Within r2SCAN+U, Ba2YCr2F11 [P32, no. 145] is found to have an effective mass of electrons of 25.00 m0. Hf2Zr2S7Se [Cm, no. 8] was studied in DFT-LDA (remark: doubtful), where its effective mass of electrons equals 0.56 m0. Within r2SCAN meta-GGA, Sc2Zr8O19 [P-4m2] is found to have an effective mass of electrons of 1.10 m0. Na4CeDy3S8 [R-3m, no. 166] was studied in r2SCAN meta-GGA, where its effective mass of electrons equals 0.68 m0. Within HSE06 hybrid DFT, C4H7BrINTe2 [Cc, no. 9] (at 6 GPa) is found to have an effective mass of electrons of 1.42 m0. SrMoSe4 [I41/amd, no. 141] was studied in DFT (PBEsol), where its effective mass of electrons equals 0.40 m0. Within r2SCAN+rVV10, C14H16N6O4 [P21] is found to have an effective mass of electrons of 12.00 m0. Tm5As2O10Cl [C2/m, no. 12] was studied in r2SCAN meta-GGA, where its effective mass of electrons equals 1.60 m0. Within r2SCAN+rVV10, Li(NH3)2Cl [C2/c, no. 15] is found to have an effective mass of electrons of 0.58 m0. Within r2SCAN meta-GGA, CsCuAlF6 [Imma, no. 74] is found to have an effective mass of electrons of 21.00 m0. CsNaH2I4 [I422, no. 97] was studied in HSE06 hybrid DFT, where its effective mass of electrons equals 0.37 m0. Within r2SCAN+rVV10, Ba3P2S8 (barium orthothiophosphate) [P21/c, no. 14] is found to have an effective mass of electrons of 0.61 m0. An atomically thin sheet of AlAsSiS [P3m1, no. 156] (1 layer) was studied in r2SCAN+D4+SOC, where its effective mass of electrons equals 0.68 m0. Ge4I5Br3 [Cm] was studied in rVV10, where its effective mass of electrons equals 0.31 m0. Sr2PaO4 [Pbam, no. 55] was studied in r2SCAN meta-GGA, where its effective mass of electrons equals 0.72 m0. Within r2SCAN+rVV10, RbHgNpTe3 [Cmcm] is found to have an effective mass of electrons of 0.31 m0.